formula	symmetry	case	method	remark	result	experiment
RuAs$_{4}$	C2/m	-	r2SCAN	-	phonon MFP at 50% of cumulative κ$_{L}$ at 300 K from the Boltzmann transport equation with r2SCAN 79.8 nm; r2SCAN BTE 4ph share of heat-carrying phonon scattering at T = 300 K 4.2 %	-
Mn$_{5}$LaSr$_{4}$O$_{13}$	Pm	-	r2SCAN+U and HSE06	signs depend on the cell's orientation	piezoelectric constant e$_{31}$ -0.03 C/m2; piezoelectric constant e$_{32}$ -0.03 C/m2; piezoelectric constant e$_{33}$ 0.19 C/m2; piezoelectric constant e$_{35}$ 0.00 C/m2	-
Fe6GeB2	C2/m	(110) surface, another cut	r2SCAN	-	surface formation energy 2.0 J/m^2	-
CdSr$_{2}$P$_{2}$	Cmc2$_{1}$	(001) facet	r2SCAN	may be polar	surface formation energy 0.8 J/m^2	-
Ni$_{4}$KSb$_{2}$	R$\bar{3}$m	-	r2SCAN	-	compression modulus 63 GPa	-
AmTl$_{3}$Se$_{3}$	P2$_{1}$/m	-	r2SCAN+rVV10	-	average QTAIM charge of Tl 0.48 e; average QTAIM charge of Am 1.60 e; average QTAIM charge of Se -1.01 e	-
Ga$_{5}$InP$_{3}$Sb$_{3}$	P3m1	-3% isotropic strain within the (11$\bar{2}$0) plane	PBEsol	-	softest optical mode frequency at q = 0 (negative if unstable) 21.10 cm^-1	-
BiDyNa$_{2}$S$_{4}$	P2/m	-	r2SCAN	4f levels left out	computed energy gap 2.4 eV	-
Laves phase Bi$_{2}$Rb	-	point defect $\mathrm{V_{Rb}}^{0}$, 24-atom supercell	optB88-vdW	doubtful: the k-mesh, or the interpolation on it, may be too coarse	average DOS within approximately ±0.4 eV of the Fermi level 0.306 states/eV per atom	-
GaPSeS$_{3}$	P1	point defect $\mathrm{F_{S}}$, 1a (0.59, 0.66, 0.74), allowed μ$_{i}$ giving the lowest defect ΔH$_{f}$	r2SCAN with HSE06 band edges	-	formation energy for E$_{F}$ in the middle of the band gap 1.24 eV	-
Lu$_{2}$Mg$_{2}$O$_{5}$	P6$_{3}$/mmc	-	MACE-MPA-0 (machine-learned potential)	-	compression modulus 123 GPa	-
Al$_{12}$Au$_{3}$Cu$_{2}$Si	C2/m	-	r2SCAN	-	compression modulus 108 GPa	-
spinel MgY$_{2}$S$_{4}$	Fd$\bar{3}$m	-	r2SCAN	-	B/G 2.50; P-wave velocity V$_{P}$ 5.67 km s⁻¹; transverse speed of sound 2.90 km s⁻¹; mean acoustic wave velocity 3.25 km s⁻¹; Θ$_{D}$ 332 K; κ$_{L}$,min 0.75 W m⁻¹ K⁻¹	-
NiTl$_{2}$Br$_{5}$	I4mm	-	r2SCAN+U+rVV10	-	energy above hull (E$_{hull}$) 136 meV atom⁻¹; density 5.80 g/cm³; formation enthalpy with spin-orbit coupling -0.585 eV/atom	-
arsenic monoselenide (AsSe)	Cmcm	-	rev-vdW-DF2	-	E$_{f}$ 0.1 eV/atom	As4Se4 (monoclinic, P21/c): formation enthalpy = -154 kJ/mol (298.15 K)
spinel ZnGa2O4	Fd-3m	O 1s core level, reference: IrO2, in space group 136	r2SCAN	-	BE relative to the VBM 528.39 eV; core-level binding energy shift -1.61 eV; initial-state BE shift -3.33 eV; core-level shift due to final-state effects 1.73 eV	-
NaPdPS4	I4/mcm	-	r2SCAN	-	S c-axis RMS displacement at 298 K 0.104 angstrom; root mean square atomic displacement (S, ⊥ c, 298 K) 0.155 angstrom	-
Bi$_{2}$PrRb$_{3}$S$_{6}$	C2/m	-	r2SCAN+rVV10	-	closest Bi–S contact distance 2.85 angstrom; closest Pr–S contact distance 2.88 angstrom; closest Rb–S contact distance 3.29 angstrom	-
InP(001)–Y$_{3}$Si$_{5}$ interface	-	-	r2SCAN with HSE06 band edges	this method failed a lab check: a barrier's change between two contacts on one III–V crystal; this method failed a lab check: a barrier's change between two nitrides or other such compounds on Si or Ge	n-type SBH 0.189 eV; p-type SBH 1.15 eV	-
Ni$_{2}$MgGe	Cmcm	-	r2SCAN	-	closest Ni–Ge contact distance 2.34 angstrom; closest Mg–Ni contact distance 2.70 angstrom	-
C$_{7}$H$_{8}$Cl$_{3}$N	P2$_{1}$/c	-	r2SCAN+rVV10	-	energy above hull (E$_{hull}$) 182 meV atom⁻¹; cohesive energy of the solid 4.49 eV/atom; density 1.66 g/cm³	-
Zn$_{2}$MgSSe$_{2}$	Cmc2$_{1}$	-	PET-MAD-S 1.6 (machine-learned potential)	-	softest optical mode frequency at q = 0 (negative if unstable) 60.70 cm^-1	-
Ni$_{2}$PtCo$_{4}$	R3m	(11$\bar{2}$0) facet, slab thickness = 3.8 Å	PBEsol	-	magnetization M 1.3 μB per atom	-
AgCu$_{2}$Pd$_{6}$	Fmmm	-	r2SCAN	-	color coordinate L* 84; CIELAB a* 0.00; b* 5; CIE 1976 a,b chroma 5	-